DFT results

According to r2SCAN, TiSn3O8 (Cmmm) has a cell volume of 280.1 Å³, a number of atoms in the cell of 24 and a volume per atom of 11.67 Å³.
At the PBE+D3(BJ) level, K2CuF4 (P21/c) shows a cell volume (14 atoms) of 228.6 Å³.